Calculated properties

formula & space group & method & result \\
\hline
Ga₃AuZr₂ & #166 & LDA+SOC & electronic density of states near the Fermi level (within about 0.2 eV) 0.528 states/eV per atom \\
Ta3Ru4Ti & I4/mmm & r2SCAN+rVV10+SOC & electronic density of states near the Fermi level (within about 0.2 eV) 0.824 states/eV per atom \\
Al₂InP₂Sb & #156 & PBEsol & electronic density of states near the Fermi level (within about 0.2 eV) 0.158 states/eV per atom; Hill shear modulus 25.73 GPa; Young's modulus (Voigt–Reuss–Hill average) 67.85 GPa; elastic constant C11 95.25 GPa; elastic constant C12 42.41 GPa; elastic constant C13 40.60 GPa \\
HgNi₂Sc₃ & #123 & HSEsol & electronic density of states near the Fermi level (within about 0.2 eV) 0.512 states/eV per atom \\